First-principles data

crystal  symmetry  theory  result
Ce2TaPO8  #8  PBE  volume of the conventional unit cell (Z = 2) 298.9 Å³
RbLiGe2Cl6  #15  r2SCAN+rVV10  volume of the conventional unit cell 1071 Å³; number of formula units Z 4